DFT results

Q: What does r²SCAN give for cubic Laves phase PrPt₂?
A: The calculated density is 14.96 g cm⁻³, the decomposition energy ΔEd (compound minus competing phases) is -53 meV atom⁻¹ and the DOS(EF) is 0.26 per eV per atom.

Q: What does r²SCAN give for CsZn4SnSb2 [P4/mmm]?
A: The net spin moment is 0.00 Bohr magnetons per atom.

Task: estimate the r²SCAN result for TcNiH₂ [R3̄m].
Answer: calculated density 9.04 g cm⁻³, decomposition energy ΔEd (compound minus competing phases) 131 meV atom⁻¹, cohesive energy Ec 3.81 eV atom⁻¹ and DOS(EF) 0.69 per eV per atom

Task: estimate the r²SCAN result for IrAu₄Zn₅ [P4mm].
Answer: net spin moment 0.00 Bohr magnetons per atom

Task: estimate the r2SCAN+rVV10 result for LiBiSnI6 [P312].
Answer: electron Fröhlich coupling constant α 2.36, binding energy of the large electron polaron 42.8 meV, average energy of the polar LO modes 18 meV and static dielectric constant used in the polaron calculation 43.0

Q: What does r2SCAN+U give for LiCoAlF₆ [P312]?
A: The enthalpy of formation is -3.22 eV atom⁻¹.

Task: estimate the PBE result for NdRuSi₂ [P2₁/m].
Answer: calculated density 6.71 g cm⁻³, decomposition energy ΔEd (compound minus competing phases) -18 meV atom⁻¹ and DOS(EF) 0.44 per eV per atom

Task: estimate the PBEsol result for In₃GaN₄ [P4̄m2] (remark: without LO-TO splitting).
Answer: highest-frequency Γ mode without LO–TO splitting 602 cm-1

Task: estimate the HSE06 result for SrMg₅As₄ [P2/m].
Answer: calculated minimum vertical gap between the valence and conduction bands 1.60 eV

Q: What does LDA against the same structure give for BaRh₂Zn [R3̄m] (compare: structure)?
A: The ΔE (LDA) relative to the lower-lying structure reported for this attempt is -32 meV atom⁻¹.

Task: estimate the r²SCAN result for Tl₃CrWCl₉ [R3m].
Answer: maximum local magnetic moment 2.54 μ_B, saturation magnetisation μ_0M_s 0.00 T and energy change from FM to the most stable non-FM ordering -205 meV per magnetic atom

Task: estimate the PBEsol result for Li₂Zn₂AsP [P4̄m2] (1 + 1 superlattice).
Answer: calculated density 4.315 g cm⁻³, average nearest-neighbor distance 2.486 Å, unit-cell parameter a 4.083 Å, c lattice constant 5.783 Å, average distance between P and its 8 nearest neighbours 2.481 Å and average distance between As and its 8 nearest neighbours 2.523 Å

Q: What does HSE06 give for PbSnF₄ [P2/c]?
A: The calculated minimum vertical gap between the valence and conduction bands is 4.47 eV and the calculated energy gap including spin-orbit interaction is 4.17 eV.
Measurements on PbSnF4 (fluorite, Fm-3m) find a band gap of 3.5 eV (quenched to room temperature).

Q: What does PBE give for Ag₁₂Te₅S₂ [P1]?
A: The net spin moment is 0.00 Bohr magnetons per atom.

Q: What does r²SCAN give for CaSnO₃ [R3c]?
A: The calculated density is 5.43 g cm⁻³, the decomposition energy ΔEd (compound minus competing phases) is 27 meV atom⁻¹ and the cohesive energy Ec is 5.25 eV atom⁻¹.
Experiment gives CaSnO3 (perovskite type, Pnma) a density of 5.572 g/cm³ (X-ray cell volume).

Q: What does HSE06 give for PbF4 [I4/mmm]?
A: The net spin moment is 0.00 Bohr magnetons per atom.

Task: estimate the r²SCAN result for MnCrN₂ [I4̄2d].
Answer: calculated density 5.08 g cm⁻³, decomposition energy ΔEd (compound minus competing phases) 119 meV atom⁻¹, cohesive energy Ec 4.68 eV atom⁻¹ and DOS(EF) 0.16 per eV per atom

Task: estimate the PBEsol result for LaGa₂ [P6/mmm].
Answer: ρλ figure of merit for basal-plane transport 15.44 10⁻¹⁶ Ω m² and c-axis resistivity–mean free path product 20.73 10⁻¹⁶ Ω m²

Q: What does PET-MAD-S 1.6 (machine-learned potential) give for AgCuAl₂ [P3m1]?
A: The compression modulus is 98 GPa.

Q: What does r²SCAN give for Mn2BiSb [P-6m2]?
A: The maximum local magnetic moment is 4.02 μ_B, the saturation magnetisation μ_0M_s is 0.98 T, the abs((N_↑ − N_↓)/(N_↑ + N_↓)) at EF is 9 % and the energy change from FM to the most stable non-FM ordering is 94 meV per magnetic atom.

Task: estimate the r2SCAN+rVV10 result for Rb₂Na₃TlSe₄ [P4₂/mcm].
Answer: calculated density 4.13 g cm⁻³, decomposition energy ΔEd (compound minus competing phases) 11 meV atom⁻¹ and cohesive energy Ec 2.91 eV atom⁻¹

Task: estimate the PBEsol result for RuO₂ [P4₂/mnm] (at 3 GPa).
Answer: unit-cell parameter a 4.447 Å, c lattice constant 3.086 Å, calculated density 7.242 g cm⁻³, average nearest-neighbor distance 1.925 Å, min. O–1NN distance 1.925 Å and maximum first-shell bond length around oxygen 1.967 Å
When RuO2 (rutile, P42/mnm) at ambient pressure is measured, a = 4.492, c = 3.107 Å (Guinier X-ray diffraction) and the density is 6.97 g/cm³.

Q: What does r²SCAN give for CePd₂Al₇ [Cmmm] (remark: the magnetic order is undecided)?
A: The maximum local magnetic moment is 0.86 μ_B and the abs((N_↑ − N_↓)/(N_↑ + N_↓)) at EF is 32 %.

Q: What does VASP (PBEsol with hybrid band edges) give for Tl-doped SnSe (10^20.2 cm⁻³) grown at 500 °C with an anion share of 1?
A: The log₁₀ of the free-hole density nh in cm⁻³ is 20.20, the log10 of the compensating charge density in cm⁻³ is 16.78, the log10 of the solid solubility limit in atoms/cm³ is 20.43 and the chemical potential excess over saturation is -0.105 eV.